Calculated properties

- Pb4O7 (Fd-3m): HSE06 with spin-orbit coupling Eg (HSE06+SOC) 0.00 eV
- thallium bismuth selenide (TlBiSe2) (P-3m1): HSE06 with spin-orbit coupling Eg (HSE06+SOC) 0.14 eV, E_inv (HSE06, negative for inverted bands) -0.16 eV, topological energy gap from the HSE06 hybrid functional 0.14 eV